* La2ZnPdO6 [P21/c], V on Zn's site, in equilibrium with the phases into which the crystal would decompose: r2SCAN with HSE06 band edges (remark: further charges may be stable) formation energy (charge +1, Fermi level at VBM) 0.64 eV
* La3Mg3Pt2Cu [P-62m]: r²SCAN heat of formation -0.71 eV/atom